1. orthorhombic lead palladium oxide (PbPdO₂) (Imma, No. 74): r2SCAN with spin–orbit coupling (remark: The undoped crystal's own electrons and holes change the coefficient by 10 μV/K or more up to 10¹⁹ per cm³ at 300 K, up to 10²⁰ at 600 K and up to 10²⁰ at 900 K, and the second set's often at heavier doping and lower temperature too. Those values hang on the overlap, and on giving electrons and holes the same relaxation time. r2SCAN can close a real gap. HSE06 gives these bands a gap of 0.94 eV) Seebeck coefficient at zero doping and T = 300 K 34 μV/K, Seebeck coefficient at zero doping and T = 600 K 20 μV/K, Seebeck coefficient at zero doping and T = 900 K 10 μV/K
2. Ba2LaAg5S6 (C2/m): r2SCAN with spin–orbit coupling Seebeck coefficient along the maximum-conductivity direction at zero doping and T = 900 K -528 μV/K, Seebeck coefficient S of the undoped material at 900 K along the axis of second-highest conductivity -702 μV/K
3. orthorhombic GaSbS₃ (Pnma, No. 62): r2SCAN with spin–orbit coupling Seebeck coefficient at zero doping and T = 900 K -395 μV/K
4. orthorhombic Ge₄TeSe₃ (Pmn2₁, No. 31): r2SCAN with spin–orbit coupling (remark: The undoped crystal's own electrons and holes change the coefficient by 10 μV/K or more up to 10¹⁸ per cm³ at 600 K and up to 10¹⁹ at 900 K, and the second set's often at heavier doping and lower temperature too. Those values hang on the gap, and on giving electrons and holes the same relaxation time. r2SCAN usually makes a gap too narrow. HSE06 gives these bands a gap of 0.81 eV) Seebeck coefficient at zero doping and T = 300 K 523 μV/K, Seebeck coefficient at zero doping and T = 600 K 221 μV/K, Seebeck coefficient at zero doping and T = 900 K 118 μV/K
5. Ba4RhSbO8 (Cmmm): r2SCAN with spin–orbit coupling (remark: The undoped crystal's own electrons and holes change the coefficient by 10 μV/K or more up to 10¹⁹ per cm³ at 600 K and up to 10²⁰ at 900 K, and the second set's often at heavier doping and lower temperature too. Those values, of which some even have their sign reversed, hang on the gap, and on giving electrons and holes the same relaxation time. r2SCAN usually makes a gap too narrow. HSE06 gives these bands a gap of 1.84 eV) Seebeck coefficient at zero doping and T = 300 K -563 μV/K, Seebeck coefficient at zero doping and T = 600 K -372 μV/K, Seebeck coefficient at zero doping and T = 900 K -295 μV/K
6. rhombohedral HgSbAs (R3m, No. 160): r2SCAN with spin–orbit coupling (remark: The undoped crystal's own electrons and holes change the coefficient by 10 μV/K or more up to 10²¹ per cm³ at 300 K, up to 10²¹ at 600 K and up to 10²¹ at 900 K, and the second set's often at heavier doping and lower temperature too. Those values, of which some even have their sign reversed, hang on the overlap, and on giving electrons and holes the same relaxation time. r2SCAN can close a real gap. HSE06 gives these bands no gap) Seebeck coefficient at zero doping and T = 300 K -19 μV/K, Seebeck coefficient at zero doping and T = 600 K -36 μV/K, Seebeck coefficient at zero doping and T = 900 K -48 μV/K
7. tetragonal BaSr₂AsN (P4/mmm, No. 123): HSE06 with spin–orbit coupling intrinsic Seebeck coefficient along the a axis at 300 K -390 μV/K, intrinsic Seebeck coefficient along the a axis at 600 K -332 μV/K, intrinsic Seebeck coefficient along the a axis at 900 K -308 μV/K, intrinsic c-axis thermopower at 300 K -335 μV/K, intrinsic c-axis thermopower at 600 K -121 μV/K, intrinsic c-axis thermopower at 900 K -31 μV/K
8. Li7Sn2 (Cmmm): r2SCAN with spin–orbit coupling (remark: The undoped crystal's own electrons and holes change the coefficient by 10 μV/K or more up to 10²⁰ per cm³ at 300 K, up to 10²¹ at 600 K and up to 10²¹ at 900 K, and the second set's often at heavier doping and lower temperature too. Those values, of which some even have their sign reversed, hang on the overlap, and on giving electrons and holes the same relaxation time. r2SCAN can close a real gap. HSE06 gives these bands no gap) intrinsic Seebeck coefficient along the a axis at 300 K -21 μV/K, intrinsic Seebeck coefficient along the a axis at 600 K -34 μV/K, intrinsic Seebeck coefficient along the a axis at 900 K -37 μV/K, Seebeck tensor component Sbb at 300 K without doping -13 μV/K, Seebeck tensor component Sbb at 600 K without doping -13 μV/K, Seebeck tensor component Sbb at 900 K without doping -6 μV/K
9. trigonal CaMg₅Bi₄ (P-3m1, No. 164): r2SCAN with spin–orbit coupling (remark: The undoped crystal's own electrons and holes change the coefficient by 10 μV/K or more up to 10¹⁹ per cm³ at 300 K, up to 10²⁰ at 600 K and up to 10²⁰ at 900 K, and the second set's often at heavier doping and lower temperature too. Those values, of which some even have their sign reversed, hang on the gap, and on giving electrons and holes the same relaxation time. r2SCAN usually makes a gap too narrow. HSE06 gives these bands no gap) intrinsic Seebeck coefficient along the a axis at 300 K -209 μV/K, intrinsic Seebeck coefficient along the a axis at 600 K -161 μV/K, intrinsic Seebeck coefficient along the a axis at 900 K -135 μV/K, intrinsic c-axis thermopower at 300 K 99 μV/K, intrinsic c-axis thermopower at 600 K 81 μV/K
10. triclinic Ge₈Se₇S (P-1, No. 2): r2SCAN with spin–orbit coupling (remark: The undoped crystal's own electrons and holes change the coefficient by 10 μV/K or more up to 10¹⁸ per cm³ at 900 K, and the second set's often at heavier doping and lower temperature too. Those values hang on the gap, and on giving electrons and holes the same relaxation time. r2SCAN usually makes a gap too narrow. HSE06 gives these bands a gap of 1.39 eV) Seebeck coefficient at zero doping and T = 600 K -558 μV/K, Seebeck coefficient at zero doping and T = 900 K -363 μV/K
11. MgHgCd2Se4 (I-42m): r2SCAN with spin–orbit coupling (remark: The undoped crystal's own electrons and holes change the coefficient by 10 μV/K or more up to 10¹⁸ per cm³ at 900 K, and the second set's often at heavier doping and lower temperature too. Those values hang on the gap, and on giving electrons and holes the same relaxation time. r2SCAN usually makes a gap too narrow. HSE06 gives these bands a gap of 1.50 eV) intrinsic Seebeck coefficient along the a axis at 600 K -677 μV/K, intrinsic Seebeck coefficient along the a axis at 900 K -444 μV/K, intrinsic c-axis thermopower at 600 K -657 μV/K, intrinsic c-axis thermopower at 900 K -425 μV/K
12. orthorhombic Cs₅Nb₂S₄Cl₉ (Immm, No. 71): r2SCAN with spin–orbit coupling intrinsic Seebeck coefficient along the a axis at 900 K 320 μV/K, intrinsic c-axis thermopower at 900 K 115 μV/K
13. Sr2PtTiO6 (I4/m): r2SCAN with spin–orbit coupling (remark: The undoped crystal's own electrons and holes change the coefficient by 10 μV/K or more up to 10¹⁸ per cm³ at 900 K, and the second set's often at heavier doping and lower temperature too. Those values hang on the gap, and on giving electrons and holes the same relaxation time. r2SCAN usually makes a gap too narrow. HSE06 gives these bands a gap of 2.48 eV) intrinsic Seebeck coefficient along the a axis at 600 K -953 μV/K, intrinsic Seebeck coefficient along the a axis at 900 K -650 μV/K, intrinsic c-axis thermopower at 900 K -348 μV/K
14. Hg2CdS3 (Cc): r2SCAN with spin–orbit coupling (remark: The undoped crystal's own electrons and holes change the coefficient by 10 μV/K or more up to 10¹⁹ per cm³ at 600 K and up to 10¹⁹ at 900 K, and the second set's often at heavier doping and lower temperature too. Those values, of which some even have their sign reversed, hang on the gap, and on giving electrons and holes the same relaxation time. r2SCAN usually makes a gap too narrow. HSE06 gives these bands a gap of 0.94 eV) intrinsic thermopower along the third most conductive direction at 300 K -460 μV/K, intrinsic thermopower along the third most conductive direction at 600 K -207 μV/K, intrinsic thermopower along the third most conductive direction at 900 K -133 μV/K
15. monoclinic PtGe₂Te₂Se₂ (C2/m, No. 12): HSE06 with spin–orbit coupling Seebeck coefficient at zero doping and T = 300 K -298 μV/K, Seebeck coefficient at zero doping and T = 600 K -105 μV/K, Seebeck coefficient at zero doping and T = 900 K -47 μV/K
16. orthorhombic Ba₂InSbSe₅ (Cmc2₁, No. 36): HSE06 with spin–orbit coupling Seebeck coefficient at zero doping and T = 900 K -224 μV/K